Calculated properties

IrCuAl$_2$ in P4/mmm, No. 123, lattice parameters set to NiCuAl$_2$ values / LDA (remark: without LO-TO splitting) / highest Γ-point phonon frequency: 456 1/cm